Computed values

At the r2SCAN meta-GGA level, BaMg2Au3 (Cmcm) shows an imaginary part of the interband dielectric function at 0.5 eV of 63, an imaginary part of the interband dielectric function at 0.75 eV of 52, an imaginary part of the interband dielectric function at 1 eV of 47, an imaginary part of the interband dielectric function at 1.25 eV of 29, an imaginary part of the interband dielectric function at 1.5 eV of 22 and an imaginary part of the interband dielectric function at 2 eV of 14.
According to r2SCAN meta-GGA, In₄Sr₃Y (P4/mmm, No. 123) has an imaginary part of the interband dielectric function at 0.5 eV of 60, an imaginary part of the interband dielectric function at 0.75 eV of 27, an imaginary part of the interband dielectric function at 1 eV of 21, an imaginary part of the interband dielectric function at 1.25 eV of 17, an imaginary part of the interband dielectric function at 1.5 eV of 18 and an imaginary part of the interband dielectric function at 2 eV of 16.